Sb7As5O18 (Pc); HSE06+D3; unit cell volume (60 atoms): 960.6 Å³
Ca2BeWN4 (I-4); DFT (PBE); volume of the unit cell: 215.7 Å³; number of atoms in the cell: 16
Ag3ThBr2Cl6 (C2/m); r2SCAN+rVV10; volume of the unit cell (24 atoms): 634.8 Å³
Ru2TiCN2 (I4/mmm); DFT (PBEsol); unit cell volume (Z = 2): 115.2 Å³
lithium monoarsenide (LiAs) (P63/mmc); DFT (PBEsol); cell volume: 64.24 Å³; number of atoms in the cell: 4
Ti3V2Mn3 (Immm); r2SCAN meta-GGA; cell volume: 217.9 Å³; number of formula units Z: 2
BVCGe (R3m); DFT-LDA; conventional cell volume (hexagonal axes): 137.2 Å³; number of atoms in the cell: 12; volume per atom: 11.44 Å³
Ba3NiRu2O9 (P63/mmc); r2SCAN+U; unit cell volume: 406.2 Å³; number of formula units Z: 2
cation-ordered rock-salt trilithium niobate; r2SCAN meta-GGA; unit cell volume (Z = 8): 589.6 Å³; volume per atom: 9.213 Å³
Y3Cu4 (R-3); r2SCAN meta-GGA; cell volume (hexagonal axes, Z = 6): 828.2 Å³
Pb7S2Se2Te3 (C2/m); DFT (PBEsol); volume of the conventional unit cell (28 atoms): 830.4 Å³
Sr3CaO4 (Pm-3m); r2SCAN meta-GGA; unit cell volume: 131.2 Å³; number of formula units Z: 1
LaO2 (C2/m); r2SCAN meta-GGA; unit cell volume (18 atoms): 292.3 Å³
NaHoSe2 (R-3m); r2SCAN+rVV10; cell volume (hexagonal axes): 297.4 Å³; number of formula units Z: 3
Cu2HgSnSe2S2 (Fmm2); r2SCAN meta-GGA; conventional cell volume: 734.4 Å³; number of formula units Z: 4
zircon-type scandium orthovanadate; r2SCAN meta-GGA; cell volume (24 atoms): 281.3 Å³
NbRu (Pmmn); SG4; conventional cell volume: 62.38 Å³; number of atoms in the cell: 4
dinickel boride (Ni2B) (I4/mcm); r2SCAN meta-GGA; unit cell volume (Z = 4): 102.2 Å³
GaAl2As3 (C2221); DFT (PBEsol); conventional cell volume: 547.0 Å³; number of atoms in the cell: 24
KSr2YTe4 (Cmmm); r2SCAN+rVV10; unit cell volume (Z = 2): 577.6 Å³
Mn2FeTi3(PO4)6 (R3); r2SCAN+U; cell volume V (hexagonal axes, Z = 3): 1341 Å³
NbMo11 (Immm); MACE-MPA-0 (machine-learned potential); unit cell volume: 381.2 Å³; number of formula units Z: 2
Hf2Co6B (Fm-3m); PET-OMat-S (machine-learned potential); cell volume (36 atoms): 424.7 Å³; volume per atom: 11.80 Å³
ScSiSe (P4/nmm); DFT (PBEsol); cell volume V (6 atoms): 108.2 Å³
ScPtNiZn (F222); r2SCAN+rVV10; unit cell volume: 230.9 Å³; number of atoms in the cell: 16
PuOs2 (Fd-3m); r2SCAN meta-GGA (remark: doubtful); unit-cell volume: 432.8 Å³; number of atoms in the cell: 24; volume per atom: 18.03 Å³
cubic perovskite magnesium titanium trioxide; AFQMC; volume of the conventional unit cell (Z = 1): 55.01 Å³
fluorite-type PtSn2 (Fm-3m); DFT (PBE); unit-cell volume: 281.2 Å³; number of atoms in the cell: 12; volume per atom: 23.43 Å³
Rb5KF5 (C2/m); r2SCAN+rVV10; unit-cell volume (22 atoms): 535.5 Å³
ZrCu2Hg (Fm-3m); PET-MAD-S 1.6 (machine-learned potential); volume of the conventional unit cell: 255.9 Å³; number of formula units Z: 4; volume per atom: 15.99 Å³
Nb7Ge3 (Pnma); r2SCAN meta-GGA; cell volume: 690.8 Å³; number of formula units Z: 4
HfMoSi2C4 (P3m1); PET-OMat-S (machine-learned potential); cell volume: 99.16 Å³; number of atoms in the cell: 8